DFT results

beta-dimolybdenum nitride / PBE+U (remark: in its own antiferromagnetic order) / net magnetization: 0.00 μB/atom